First-principles data

[r²SCAN+U, harmonic] V2UO6 (P-31m, trigonal): average phonon frequency (r2SCAN+U) = 330 cm^-1, maximum phonon frequency (r2SCAN+U) = 587 cm^-1, zero-point energy (r2SCAN+U) = 61.4 meV per atom